L12 Zr$_3$Al / DFT-r2SCAN / scattering efficiency of the most intense Raman band 0 ×10⁻⁹ per cm per sr / Raman efficiency (total) 0 ×10⁻⁹ per cm per sr